First-principles data

According to revM11, RbSr2O6I (R-3) has a calculated band gap of 9.9 eV.
At the HSE level, Co1 Rh1 Sn2 Ta2 (No. 6) shows a calculated smallest direct gap of 1.39 eV, a calculated band gap with SOC of 1.19 eV and a calculated Eg^dir (with SOC) of 1.31 eV.
At the r2SCAN+rVV10 level, monoclinic CuAl(001)/orthorhombic Sr3Sn2O7(100) shows a shortest nearest-neighbor distance across the interface of 1.82 Å and an interface dipole potential step ΔV of 2.73 eV.
At the r²SCAN level, Au1 Ge3 La2 Ni4 (No. 115) shows an electric field gradient Vzz at La of -2.83 ×10²¹ V/m², an EFG asymmetry parameter η at the La site of 0.47, a magnitude of the La quadrupole coupling constant of 14.1 MHz and a highest nuclear quadrupole resonance frequency of lanthanum of 2.96 MHz.